formula; space group; case; functional; remark; result; experimental value
cubic MgZrCo2; #225; -; PBEsol+DMFT; -; coefficient of the T-linear term in the electronic heat capacity 4.192 mJ/(mol K²); -
cubic Cr3Co2SiC; #227; double counting: fixed, bands: r2scan, kelvin: 600; r²SCAN+DMFT at 600 K with a fixed double counting; -; "percentage of magnetic-ion-derived states at the poorer edge of the DMFT gap E_g, reported as 0 if E_g is zero or set by a wide band 0.00 %; electronic heat capacity coefficient by DMFT 40.6 mJ/(mol K²)"; -
trigonal ScCrTeO6; #163; -; r²SCAN+U, quasi-harmonic to first order, at constant pressure, with the electrons' part, if any; -; isobaric heat capacity Cp at 300 K from r2SCAN with a Hubbard U correction 162.0 J/(mol K); -
cubic TaRu2In; #225; -; PBEsol+DMFT; -; coefficient of the T-linear term in the electronic heat capacity 0.796 mJ/(mol K²); -
rhombohedral TaNbV2O6; #146; -; r²SCAN+U; -; "heat capacity at 50 K and constant volume 23 J/(mol K); heat capacity at 100 K and constant volume 72 J/(mol K); heat capacity at 200 K and constant volume 152 J/(mol K); heat capacity at 298 K and constant volume 193 J/(mol K); heat capacity at 600 K and constant volume 233 J/(mol K); heat capacity at 1000 K and constant volume 243 J/(mol K)"; -
orthorhombic Ce3HfO7; #63; -; r²SCAN+U; -; "E_hull 7 meV per atom; total density of states (TDOS) at E_F 1.13 per eV per atom; γ_bare 29.4 mJ/(mol K²); crystal density 7.34 g/cc; Fermi-level density of states g(E_F) in the presence of SOC 1.14 per eV per atom"; -
amorphous Fe46Ni38Hf16 alloy (at.%); -; -; r2SCAN; a learned potential made the glass; "S_vib at T = 300 K 3.93 k_B per atom; energy of zero-point motion 32.9 meV per atom"; -
tetragonal NiPdZn2As2; #115; uniaxially strained by +1.5% along [100]; PBEsol+DMFT; -; coefficient of the T-linear term in the electronic heat capacity 5.310 mJ/(mol K²); -
tetragonal Ta3VMo2; #123; -; r2SCAN; -; "E_hull 44 meV per atom; cohesive energy 6.77 eV/atom; total density of states (TDOS) at E_F 0.82 per eV per atom; γ_bare 11.58 mJ/(mol K²); crystal density 13.15 g/cc; SOC-corrected formation energy -0.142 eV/atom"; -
D019 Fe3Ge; #194; -; r2SCAN; -; "E_hull 37 meV per atom; cohesive energy 4.51 eV/atom; total density of states (TDOS) at E_F 0.53 per eV per atom; γ_bare 5.04 mJ/(mol K²); crystal density 8.13 g/cc"; -
tetragonal Sc2MnCdC; #123; cell parameters taken from Sc2MnAuC; PBEsol+DMFT; -; coefficient of the T-linear term in the electronic heat capacity 24.180 mJ/(mol K²); -
tetragonal Ag2MgSnSe4; #82; -; r²SCAN+rVV10; -; "heat capacity at 50 K and constant volume 86.4 J/(mol K); heat capacity at 100 K and constant volume 141.6 J/(mol K); heat capacity at 200 K and constant volume 180.0 J/(mol K); heat capacity at 298 K and constant volume 189.6 J/(mol K); heat capacity at 600 K and constant volume 196.8 J/(mol K); heat capacity at 1000 K and constant volume 198.4 J/(mol K)"; -
orthorhombic Y3Al11; #71; -; r2SCAN; -; "E_hull 35 meV per atom; cohesive energy 4.07 eV/atom; total density of states (TDOS) at E_F 0.29 per eV per atom; γ_bare 9.7 mJ/(mol K²); crystal density 3.46 g/cc"; -
rhombohedral Hf2GaN; #160; -; r2SCAN; -; "E_hull 67 meV per atom; cohesive energy 6.28 eV/atom; total density of states (TDOS) at E_F 0.31 per eV per atom; γ_bare 2.92 mJ/(mol K²); crystal density 11.86 g/cc; SOC-corrected formation energy -1.194 eV/atom"; -
orthorhombic Mg2Ag3Au3; #71; -; r2SCAN; -; "E_hull 65 meV per atom; cohesive energy 3.06 eV/atom; total density of states (TDOS) at E_F 0.27 per eV per atom; γ_bare 5.20 mJ/(mol K²); crystal density 11.41 g/cc; SOC-corrected formation energy -0.271 eV/atom"; -
hexagonal Hf2TiAl3; #194; -; r2SCAN; -; "E_hull 53 meV per atom; cohesive energy 5.12 eV/atom; total density of states (TDOS) at E_F 0.66 per eV per atom; γ_bare 9.30 mJ/(mol K²); crystal density 7.49 g/cc; SOC-corrected formation energy -0.423 eV/atom"; -
tetragonal Li4Sn; #87; -; r²SCAN+rVV10, harmonic, at constant volume; -; r2SCAN harmonic phonon heat capacity at 298 K 109.5 J/(mol K); -
tetragonal Ti2NbCu; #123; -; r2SCAN; -; "E_hull 78 meV per atom; cohesive energy 4.93 eV/atom; total density of states (TDOS) at E_F 1.06 per eV per atom; γ_bare 9.96 mJ/(mol K²); crystal density 6.59 g/cc"; -
orthorhombic Rh3Ni5; #65; -; PBEsol+DMFT; -; coefficient of the T-linear term in the electronic heat capacity 56.600 mJ/(mol K²); -
YMg2Zn2; I4/mmm; -; r2SCAN; -; "E_hull 50 meV per atom; cohesive energy 2.34 eV/atom; total density of states (TDOS) at E_F 0.54 per eV per atom; γ_bare 6.40 mJ/(mol K²); crystal density 4.26 g/cc"; -
RaMoO3; P4/mmm; -; r²SCAN+U; -; "E_hull 15 meV per atom; total density of states (TDOS) at E_F 0.15 per eV per atom; γ_bare 1.75 mJ/(mol K²); crystal density 8.75 g/cc; SOC-corrected formation energy -2.516 eV/atom"; -
BaAu5In2; Immm; -; r2SCAN; -; "E_hull 52 meV per atom; cohesive energy 3.43 eV/atom; total density of states (TDOS) at E_F 0.35 per eV per atom; γ_bare 6.48 mJ/(mol K²); crystal density 11.92 g/cc; SOC-corrected formation energy -0.433 eV/atom"; -
hexagonal Ti3Co2Zn3; #189; -; r2SCAN; -; "E_hull 65 meV per atom; cohesive energy 3.76 eV/atom; total density of states (TDOS) at E_F 0.53 per eV per atom; γ_bare 10.08 mJ/(mol K²); crystal density 6.77 g/cc"; -
monoclinic Nb2WSe2S4; #8; -; r²SCAN+rVV10; -; "E_hull 37 meV per atom; cohesive energy 5.43 eV/atom; total density of states (TDOS) at E_F 0.60 per eV per atom; γ_bare 12.69 mJ/(mol K²); crystal density 6.07 g/cc; SOC-corrected formation energy -1.014 eV/atom"; -
rhombohedral LaPt3; #166; -; r2SCAN; -; "E_hull 8 meV per atom; cohesive energy 6.26 eV/atom; total density of states (TDOS) at E_F 0.80 per eV per atom; γ_bare 7.52 mJ/(mol K²); crystal density 15.55 g/cc; SOC-corrected formation energy -0.987 eV/atom"; -
orthorhombic CaLaPd2Al4; #38; -; r2SCAN; -; "E_hull 19 meV per atom; cohesive energy 4.31 eV/atom; total density of states (TDOS) at E_F 0.56 per eV per atom; γ_bare 10.64 mJ/(mol K²); crystal density 4.96 g/cc"; -
hexagonal CaHf3B8; #191; -; a learned potential, quasi-harmonic to first order, at constant pressure, without any electrons' part, on a structure that the potential relaxed and DFT didn't; -; molar heat capacity C_p at 300 K using a machine-learning force field 199 J/(mol K); -
tetragonal Fe2RhPt; #139; -; r2SCAN; -; "E_hull 13 meV per atom; cohesive energy 5.39 eV/atom; total density of states (TDOS) at E_F 0.53 per eV per atom; γ_bare 5.00 mJ/(mol K²); crystal density 12.57 g/cc; SOC-corrected formation energy -0.268 eV/atom"; -
BaHgSe2; Pmc21; element: Hg; r²SCAN+rVV10, harmonic, at constant volume; -; r2SCAN harmonic phonon heat capacity at 298 K 97.2 J/(mol K); -
tetragonal MnFeGe2; #123; -0.75% (100) biaxial strain; PBEsol+DMFT; -; coefficient of the T-linear term in the electronic heat capacity 15.228 mJ/(mol K²); -
antifluorite beryllium carbide (Be2C); -; -; r2SCAN; -; "heat capacity at 50 K and constant volume 0.3 J/(mol K); heat capacity at 100 K and constant volume 3.0 J/(mol K); heat capacity at 200 K and constant volume 20.1 J/(mol K); heat capacity at 298 K and constant volume 37.5 J/(mol K); heat capacity at 600 K and constant volume 61.8 J/(mol K); heat capacity at 1000 K and constant volume 69.6 J/(mol K)"; heat capacity 41.97 J/(mol K) (CaF2 type)
trigonal SrMg2S3; #164; -; r2SCAN; -; "phonon entropy at 50 K 10.2 J/(mol K); phonon entropy at 100 K 46.2 J/(mol K); phonon entropy at 200 K 119.4 J/(mol K); phonon entropy at 298 K 172.2 J/(mol K); phonon entropy at 600 K 272.4 J/(mol K); phonon entropy at 1000 K 348.0 J/(mol K)"; -